1. Zn2GeSiN4 in P21: DFT-r2SCAN lattice thermal conductivity κa at room temperature from r2SCAN BTE calculations 44.00 W/m·K, lattice contribution to the thermal conductivity along b at room temperature (Boltzmann transport, r2SCAN meta-GGA) 53.29 W/m·K, κph ∥ c (300 K, BTE, r2SCAN) 46.17 W/m·K, mean free path above which phonons carry half of the heat at room temperature (Boltzmann transport, r²SCAN) 533.8 nm, direction-averaged phonon thermal conductivity of the isotopically pure crystal at room temperature from the Boltzmann transport equation with r2SCAN 50.43 W/m·K, four-phonon scattering rate of heat-carrying phonons normalized to their total rate at room temperature (Boltzmann equation, r2SCAN functional) 3.3 %
2. Ga2P4Sr3 in C2/c: DFT-r2SCAN lattice thermal conductivity κa at room temperature from r2SCAN BTE calculations 2.38 W/m·K, lattice contribution to the thermal conductivity along b at room temperature (Boltzmann transport, r2SCAN meta-GGA) 2.47 W/m·K, κph ∥ c (300 K, BTE, r2SCAN) 2.18 W/m·K, mean free path above which phonons carry half of the heat at room temperature (Boltzmann transport, r²SCAN) 47.2 nm, direction-averaged phonon thermal conductivity of the isotopically pure crystal at room temperature from the Boltzmann transport equation with r2SCAN 2.35 W/m·K, four-phonon scattering rate of heat-carrying phonons normalized to their total rate at room temperature (Boltzmann equation, r2SCAN functional) 9.7 %